Calculated properties

With r²SCAN+rVV10 with HSE06 band edges, we obtain for the rhombohedral La4Ti3O12(0001)/hexagonal BaNiO3(10-10) interface a band offset VBM(La4Ti3O12) − VBM(BaNiO3) of 0.268 eV and a band offset CBM(La4Ti3O12) − CBM(BaNiO3) of 1.57 eV.